Simulation summary

Cd3ZnS3Se in Cm | DFT (LDA) | theoretical max. energy gap near E_F: 0.647 eV | theoretical gap between the highest occupied and lowest unoccupied levels: 0.647 eV
CaPtZnAl2 in I4mm, neutral O interstitial, 25-atom cell | r2SCAN+D3(BJ)-ATM | density of states within about 0.4 eV of the Fermi energy: 0.404 states/eV per atom